{"compound": "Rb2SrMn4P4", "space_group": "Amm2", "method": "HSE06", "theoretical minimum vertical gap between the valence and conduction bands [eV]": 1.07}